monoclinic CsAcPtO₃ in C2/m; r2SCAN; energy above the convex hull: 30 meV per atom; cohesive energy: 5.17 eV atom⁻¹; mass density: 8.74 g/cm3; SOC-corrected formation energy: -2.102 eV atom⁻¹
Ba2YScO5 in Cmc21; HSE06; optical dielectric constant: 3.73; index of refraction: 1.93; birefringence δ: 0.043; reflectivity below the band gap: 0.101; electronic polarizability: 17.0 Å³ per formula unit
TiAs in P-6m2; HISS; lowest zone-center optical phonon frequency (negative if imaginary): 223.9 cm⁻¹
Ag2ZnIn in P4/mmm; r2SCAN; real permittivity ε′ at 633 nm: -27; absorptive part ε2 of the complex permittivity for 633 nm light: 26
tetragonal Ca₂Pd₃PtGe₄ in P4̄m2; r2SCAN; interband ε2 at 3 eV: 4.6; interband ε2 at 5 eV: 7.3
monoclinic Rb₂BiNpTe₄ in P2/m, 237Np Mössbauer spectrum; r2SCAN+rVV10; δ(Np) relative to NpAl₂: 24 mm/s
ScAl7N8 in Cm, Al on Sc's site; DD-RSH-CAM; PL band width W(300 K) for electron capture by the +1 state: 0.64 eV
rhombohedral BaPd(PO₄)₂ in R3̄; HSE06; calculated electronic band gap: 3.27 eV
orthorhombic ScTaO₄ in Pnc2; r2SCAN; Ta quadrupolar coupling magnitude: 1962 MHz; highest zero-field quadrupole resonance frequency of the Ta nuclei: 396 MHz
Ca5In4Sn in P4/mmm; r2SCAN; elastic shear modulus: 21.5 GPa; elastic modulus: 54.3 GPa; Poisson's coefficient ν: 0.26; mass density: 4.57 g/cm3; bulk modulus: 38.3 GPa; universal anisotropy: 2.7
rhombohedral PdSi₆₄ in R3̄m; r2SCAN; stiffness matrix element C11: 196 GPa; stiffness matrix element C12: 54.3 GPa; stiffness matrix element C13: 42.4 GPa; stiffness matrix element C33: 202 GPa; stiffness matrix element C44: 60.0 GPa; stiffness matrix element C14: -11.9 GPa
P63/mmc Ti2AlC(0001) on Pnnm RuAs2(010); r2SCAN+rVV10 (remark: this method failed a lab check: work of separation); work of separation W_sep: 4.43 J m⁻²
HfCuGa in P63/mmc; r2SCAN; maximum ρλ over the transport axes: 11.6 ×10⁻¹⁶ Ω m²
rhombohedral LaAlO₃, -3% (0001) biaxial strain; r2SCAN+D3(BJ)-ATM; E_strain: 30.19 meV per atom; mean biaxial stress (tension positive): -15.71 GPa
La3Mg2 in I4/mmm; r2SCAN; cell volume per atom: 33.1 Å^3/atom
triclinic MgGa₂TeSe₃ in P1; r2SCAN+rVV10 and r2SCAN; maximum thickness-shear electromechanical coupling coefficient k²: 1.3 %; largest effective transverse piezoelectric coefficient of a clamped film: 0.20 C/m2; max. energy harvesting FoM: 0.46 GPa
monoclinic AlBN₂ in Pm, -1% strain applied along the [100] axis; r2SCAN+rVV10; lowest zone-center optical phonon frequency (negative if imaginary): 278.6 cm⁻¹
tetragonal Ca₂Sc₂Sb₂P in I4/mmm, 121Sb Mössbauer spectrum; r2SCAN+rVV10; δ(Sb) relative to InSb: 1.38 mm/s; e²qQ for Sb: 2.79 mm/s; EFG Vzz (Sb): -6.37 ×10²¹ V/m²; antimony electric field gradient (EFG) asymmetry parameter: 0.00
LaCuO3 in R-3c; HSE06; calculated smallest direct gap: 2.35 eV
trigonal BaPaMoO₆ in P3̄1c; r2SCAN; cell volume per atom: 16.9 Å^3/atom
alpha-BaCu₄S₃; r2SCAN; me*[100]: 0.50 m_0; electron mass parallel to the b-axis: 0.57 m_0; electron effective mass along c: 0.69 m_0
Tl5PS4Cl2 in Amm2; r2SCAN+rVV10 shifted to the HSE06 gap; refractive index for 589 nm light polarised parallel to the a-axis: 2.66; nb(589 nm): 2.76; refractive index for 589 nm light polarised parallel to the c-axis: 2.53
MgHf2Pt9 in P4/mmm; r2SCAN; Fermi-level density of states: 0.54 per eV per atom
tetragonal Mg₂YRu₂ in I4/mmm; PBEsol; formation enthalpy: 0.15 eV atom⁻¹
monoclinic AgBrCl in Cm; r2SCAN+rVV10; free-carrier plasma frequency: 0.51 eV; rms band velocity at the Fermi level: 1.21 ×10⁵ m/s; ρ0λ product: 256 ×10⁻¹⁶ Ω m²; lowest plasma frequency ωp: 0.12 eV; ħω_p (max): 0.71 eV; ρλ along the most favorable axis: 137 ×10⁻¹⁶ Ω m²
monoclinic ordered Ga₀.₆Al₀.₄P in C2, (1 0 0) surface, 17.2 Å thick film; HISS; calculated Eg (direct): 2.215 eV
a-Se₀.₇₁As₀.₂₉; r2SCAN+rVV10 (remark: a learned potential made the glass); average As Born effective charge Z*: 1.68 e; average Se Born effective charge Z*: -0.68 e
monoclinic ZrO₂, aluminum–carbon defect pair (Al_Zr–C_O); HSE06 (remark: the host may rearrange around Al_Zr–C_O(+5); Al_Zr–C_O(+5) may not be converged; C_O(+6) may not be converged); binding energy (energy cost of separating the pair) for Al_Zr[−1] + C_O[+6] ⇌ (Al_Zr-C_O)[+5]: 2.76 eV
monoclinic KTlSnTe₂ in C2/m; r2SCAN+rVV10; energy above the convex hull: 92 meV per atom; cohesive energy: 2.88 eV atom⁻¹; mass density: 5.47 g/cm3; SOC-corrected formation energy: -0.506 eV atom⁻¹
orthorhombic ScNiRh in Imma; r2SCAN; unscreened free-carrier plasma energy ħω_p: 4.05 eV; minimum unscreened plasma energy over polarizations: 3.81 eV; first (lowest) plasmon energy: 9.73 eV; plasmonic quality factor −ε1/ε2 at 633 nm: 0.21; solar absorptance of an opaque sample: 34 %; luminous transmittance of a 10 nm thick film: 16 %
La4NiS7 in C2/m; r2SCAN; bulk modulus B0: 64 GPa
orthorhombic PtAuZn₂ in Pmm2; r2SCAN; dNN(Pt–Zn): 2.68 angstrom; dNN(Au–Zn): 2.70 angstrom